Calculated properties

We ran r2SCAN meta-GGA on intermetallic Ba12MgIn7 (R-3) and found that its volume of the conventional unit cell (hexagonal axes, Z = 3) is 2887 Å³.
We ran DFT (PBEsol) on Al3PAs2 (Cmc21) and found that its volume of the conventional unit cell is 528.0 Å³ and its number of formula units Z is 4.
When Ni4InGaZn2 (Pmmm) is calculated with DFT (PBEsol), the cell volume V is 99.91 Å³, the number of atoms in the cell is 8 and the volume per atom is 12.49 Å³.
When intermetallic YRh3Al (Pm-3m) is calculated with DFT-LDA, the unit-cell volume is 86.43 Å³ and the number of formula units Z is 1.
We ran DFT (PBE) on intermetallic Sc4Mn2Pb5 (Ibam) and found that its volume of the conventional unit cell (44 atoms) is 1020 Å³ and its volume per atom is 23.19 Å³.
We ran PET-OMAD-S (machine-learned potential) on intermetallic Ti2RuRh (Fm-3m) and found that its cell volume V (Z = 4) is 228.4 Å³.
When Er5Si3 (erbium silicide) (P63/mcm) is calculated with r2SCAN meta-GGA, the cell volume V is 376.5 Å³ and the number of formula units Z is 2.
When NbSnTe3Se (Pm) is calculated with rVV10, the unit-cell volume is 182.4 Å³ and the number of atoms in the cell is 6.
We ran r2SCAN meta-GGA on La3Au5Si2 (lanthanum gold silicide) (Cm) and found that its cell volume V is 2319 Å³ and its number of atoms in the cell is 100.
When Tl2NiF6 (thallium nickel fluoride) (Fm-3m) is calculated with r2SCAN meta-GGA, the unit cell volume (Z = 4) is 602.3 Å³.
We ran r2SCAN meta-GGA on BaCoGaN2 (P1) and found that its volume of the unit cell is 1417 Å³ and its number of formula units Z is 16.
When LaHBrI (R3m) is calculated with DFT-LDA, the unit cell volume (hexagonal axes, Z = 3) is 309.4 Å³.